Computed values

When La2Zn4Ga3Sn [P-4m2] is calculated with r²SCAN, the Sn 5p PDOS at EF (states/eV/Sn atom) is 0.29.
We ran r2SCAN+rVV10 shifted to the HSE06 gap on C8H16MnN8O6 [P2_1/c] and found that its threshold energy for direct absorption of 1 per micrometer is 5.28 eV, its calculated absorption edge offset above Eg is 1.23 eV, its threshold energy for direct absorption of 10 per micrometer is 5.31 eV, its absorption coefficient at 589 nm from direct transitions is 0.00 per μm and its ideal solar cell efficiency for a 0.5 μm thick absorber with direct absorption only is 0.0 %.